Computed values

intermetallic Pd3Au5 in P-6m2 / DFT-r2SCAN / net magnetic moment μ: 0.00 μB/atom
intermetallic GaFe in P4/mmm, at the lattice parameters of PtFe / DFT-PBEsol / net magnetic moment μ: 0.00 μB/atom
HfMn6Ge6 in P6/mmm / DFT-r2SCAN / net magnetic moment μ: 0.00 μB/atom
C10H8Br2CuN2 in C2/c / r2SCAN+rVV10 / net magnetic moment μ: 0.04 μB/atom
Mn4GeS8 in F-43m, (001) surface, 9.3 Å film / DFT (LDA) / net magnetic moment μ: 1.15 μB/atom
Fe2ZnAl in P4/mmm / DFT-r2SCAN / net magnetic moment μ: 1.23 μB/atom
La6PdSb2 (lanthanum palladium antimonide) in P-62m / r2SCAN+rVV10 / net magnetic moment μ: 0.09 μB/atom
GdRhIn in P-62m / DFT-r2SCAN / net magnetic moment μ: 0.00 μB/atom
NiAl2S4 (nickel aluminum sulfide) in C2/m / DFT (LDA) / net magnetic moment μ: 0.00 μB/atom
ScAlAs2 (scandium aluminum arsenide) in I-42d / HSE06+D3 / net magnetic moment μ: 0.00 μB/atom
MnNiP4 (manganese nickel phosphide) in P2/m / DFT-r2SCAN / net magnetic moment μ: 0.00 μB/atom
intermetallic MnAu6Zn8 in R-3 / DFT-r2SCAN / net magnetic moment μ: 0.00 μB/atom